First-principles data

Nb2 Ni3 Pt4 (#12)
functional: r2SCAN
reflectivity at 450 nm: 60 %
reflectivity at 550 nm: 59 %
reflectivity at 633 nm: 58 %
reflectivity at 650 nm: 58 %

Au1 Cs4 Se1 (#141)
functional: r2SCAN
reflectivity at 450 nm: 16 %
reflectivity at 550 nm: 9 %
reflectivity at 633 nm: 6 %
reflectivity at 650 nm: 6 %

Hf3 Rh4 Zn1 (#166)
functional: r2SCAN
reflectivity at 450 nm: 38 %
reflectivity at 550 nm: 36 %
reflectivity at 633 nm: 39 %
reflectivity at 650 nm: 39 %

Ce2 H1 N2 (#164)
functional: r2SCAN
reflectivity at 450 nm: 35 %
reflectivity at 550 nm: 33 %
reflectivity at 633 nm: 32 %
reflectivity at 650 nm: 31 %

Ga1 Ge1 Pt1 Sc1 (#36)
functional: r2SCAN
reflectivity at 450 nm: 51 %
reflectivity at 550 nm: 51 %
reflectivity at 633 nm: 53 %
reflectivity at 650 nm: 53 %

Ca2HfTiAs4 (P2/m)
functional: r2SCAN
reflectivity at 450 nm: 35 %
reflectivity at 550 nm: 34 %
reflectivity at 633 nm: 40 %
reflectivity at 650 nm: 43 %

La1 Mg9 Pd3 (#12)
functional: r2SCAN
reflectivity at 450 nm: 56 %
reflectivity at 550 nm: 70 %
reflectivity at 633 nm: 70 %
reflectivity at 650 nm: 70 %

Zr2TiC3 (P-3m1)
functional: r2SCAN
reflectivity at 450 nm: 41 %
reflectivity at 550 nm: 44 %
reflectivity at 633 nm: 46 %
reflectivity at 650 nm: 46 %

WRh5Ga4 (P4/mmm)
functional: r2SCAN
reflectivity at 450 nm: 49 %
reflectivity at 550 nm: 51 %
reflectivity at 633 nm: 55 %
reflectivity at 650 nm: 56 %

Al1 Pd1 Pr1 (#189)
functional: r2SCAN
reflectivity at 450 nm: 46 %
reflectivity at 550 nm: 52 %
reflectivity at 633 nm: 53 %
reflectivity at 650 nm: 54 %

TiNbGaAl (Pmmm)
functional: r2SCAN
reflectivity at 450 nm: 45 %
reflectivity at 550 nm: 46 %
reflectivity at 633 nm: 52 %
reflectivity at 650 nm: 54 %

Ca8 Pd6 Sr1 (#148)
functional: r2SCAN
reflectivity at 450 nm: 43 %
reflectivity at 550 nm: 52 %
reflectivity at 633 nm: 61 %
reflectivity at 650 nm: 62 %

Sr2Pt3AuGe4 (P-4m2)
functional: r2SCAN
reflectivity at 450 nm: 52 %
reflectivity at 550 nm: 57 %
reflectivity at 633 nm: 64 %
reflectivity at 650 nm: 65 %

PtRh3Se8 (C2/m)
functional: r2SCAN+rVV10
reflectivity at 450 nm: 52 %
reflectivity at 550 nm: 49 %
reflectivity at 633 nm: 46 %
reflectivity at 650 nm: 46 %

Ir2 Pd1 Zn4 (#139)
functional: r2SCAN
reflectivity at 450 nm: 46 %
reflectivity at 550 nm: 54 %
reflectivity at 633 nm: 56 %
reflectivity at 650 nm: 56 %

Al1 P2 Ti6 (#189)
functional: r2SCAN
reflectivity at 450 nm: 49 %
reflectivity at 550 nm: 45 %
reflectivity at 633 nm: 60 %
reflectivity at 650 nm: 60 %

Al6 Ga5 Zn1 (#12)
functional: r2SCAN
reflectivity at 450 nm: 93 %
reflectivity at 550 nm: 92 %
reflectivity at 633 nm: 92 %
reflectivity at 650 nm: 92 %

Ti2PtCu3 (Fddd)
functional: r2SCAN
reflectivity at 450 nm: 48 %
reflectivity at 550 nm: 52 %
reflectivity at 633 nm: 52 %
reflectivity at 650 nm: 52 %

Co2 S6 Ta9 (#189)
functional: r2SCAN
reflectivity at 450 nm: 45 %
reflectivity at 550 nm: 44 %
reflectivity at 633 nm: 50 %
reflectivity at 650 nm: 50 %

As1 La1 Ni1 (#109)
functional: r2SCAN
reflectivity at 450 nm: 36 %
reflectivity at 550 nm: 43 %
reflectivity at 633 nm: 47 %
reflectivity at 650 nm: 48 %

As6 Sc5 Zr1 (#12)
functional: r2SCAN
reflectivity at 450 nm: 41 %
reflectivity at 550 nm: 43 %
reflectivity at 633 nm: 41 %
reflectivity at 650 nm: 41 %

ordered ScTe₀.₅Se₀.₃₇₅S₀.₁₂₅ (#166)
functional: r2SCAN
reflectivity at 450 nm: 22 %
reflectivity at 550 nm: 32 %
reflectivity at 633 nm: 40 %
reflectivity at 650 nm: 42 %

Ga2 Hf6 Ru1 (#189)
functional: r2SCAN
reflectivity at 450 nm: 50 %
reflectivity at 550 nm: 47 %
reflectivity at 633 nm: 48 %
reflectivity at 650 nm: 50 %

Ir3 Sc2 Y1 (#123)
functional: r2SCAN
reflectivity at 450 nm: 34 %
reflectivity at 550 nm: 52 %
reflectivity at 633 nm: 65 %
reflectivity at 650 nm: 67 %